First-principles data

We ran PET-OMat-S (machine-learned potential) on YZn₃Al₂ (space group Cmmm, orthorhombic) and found that its bulk modulus is 76 GPa.
When Sc₆As₃SeS₂ (space group C2/m, monoclinic) is calculated with DFT-r2SCAN, the theoretical band gap is 0.0 eV.
When MnFeGe (space group P-3m1, trigonal) is calculated with DFT-r2SCAN, the formation energy is -0.1 eV per atom.
When neutral interstitial F in K₃ZnF₆ (space group I4/m, tetragonal) (30-atom supercell) is calculated with DFT-r2SCAN, the largest shift of a host atom is 0.922 Å.
When hole carriers in beta-Zr₂N₂S is calculated with HSE06 + spin-orbit coupling, the Seebeck coefficient at 300 K (doping 1e+18 per cm³) is 394 μV/K, the Seebeck coefficient at 300 K (doping 1e+19 per cm³) is 204 μV/K and the Seebeck coefficient at 300 K (doping 1e+20 per cm³) is 64 μV/K.
We ran r²SCAN+U+rVV10 on TlAg₂CrCl₈ (space group P2/m, monoclinic) and found that its mean electron effective mass is 0.56 electron masses.
When MgHgZnS3 (space group Imm2) is calculated with DFT-HSE06, the lattice constant a is 4.000 Å, the lattice constant b is 4.006 Å, the lattice constant c is 17.04 Å, the density is 4.701 g/cm³ and the mean distance to the nearest neighbour is 2.424 Å.
We ran DFT-r2SCAN on Zr6CoSe2 (space group P-62m) and found that its resistivity at 300 K is 44 μΩ cm.